{"compound": "Pb2Np3S8", "space_group": "C2/m", "method": "r2SCAN+rVV10", "sizes of spin moments (with spin-orbit coupling, Np) [μB]": 2.74}
{"compound": "Cr3MgTl2F12", "space_group": "R-3m, No. 166", "method": "r2SCAN+U", "sizes of spin moments (with spin-orbit coupling, Cr) [μB]": 2.67, "net spin moment (with spin-orbit coupling) [μB per formula unit]": 10.00}
{"compound": "PaHTeI", "space_group": "R3m, No. 160", "method": "r2SCAN+rVV10", "sizes of spin moments (with spin-orbit coupling, Pa) [μB]": 0.71, "net spin moment (with spin-orbit coupling) [μB per formula unit]": 0.94}
{"compound": "Ba2ScSb2", "space_group": "Ibam", "method": "r2SCAN+rVV10", "sizes of spin moments (with spin-orbit coupling, Sc) [μB]": 0.45}